Simulation summary

compound & space group & functional & remark & result \\
\hline
RuCo3Ni2 & Amm2 & DFT-HSE06 & another spin order may be lower & total magnetic moment 8.55 μB/formula unit \\
Co$_2$Cs$_3$O$_5$ & No. 5 & r²SCAN+U & - & magnetic moment per formula unit 0.00 μB \\
TiTaTe4 & P2/m & r²SCAN+rVV10 & - & magnetic moment 0.00 μB/formula unit \\
In$_3$Al$_3$Ni$_2$Co$_4$ & No. 139 & BEEF-vdW & another spin order may be lower & total spin moment 2.15 μB per formula unit \\
Sc2Fe2Al & Immm & DFT-r2SCAN & other calculations of this phase find no net moment & net moment per formula unit 2.90 μB \\
ZnCu$_3$ThSr$_2$K & No. 156 & r²SCAN+rVV10 & - & total magnetic moment per formula unit 0.00 μB \\
NiKO$_2$ & No. 92 & r²SCAN+U & - & M$_{tot}$ per f.u. 0.00 μB \\
InCuF$_4$ & No. 65 & DFT-PBE & - & total spin moment 0.15 μB per formula unit \\
ReTaS$_3$Se & No. 156 & DFT-HSE06 & another spin order may be lower & magnetic moment 0.75 μB/formula unit \\
Au$_3$Mo & No. 225 & DFT (LDA) & not the ground state & magnetic moment 0.36 μB per formula unit \\
GaSeI & R3m & HSE06+D3 & - & net magnetic moment 0.00 μB/formula unit \\
Ni$_5$Co$_4$Fe$_3$ & No. 25 & DFT-PBEsol & another spin order may be lower & net magnetic moment 17.39 μB/formula unit \\
CoBaF$_4$ & No. 36 & DFT-PBEsol & other calculations of this phase find no net moment & net moment per formula unit 3.0 μB \\
Sc$_4$SeS$_3$ & No. 221 & DFT-r2SCAN & - & net magnetic moment 0.00 μB per formula unit \\
NdCoAsH & P4/nmm & DFT-r2SCAN & 4f moments left out; the magnetic order is undecided & total magnetic moment per formula unit 0.89 μB \\
AlGe2Si2As & P3m1 & DFT-r2SCAN & - & net magnetic moment 0.00 μB/formula unit \\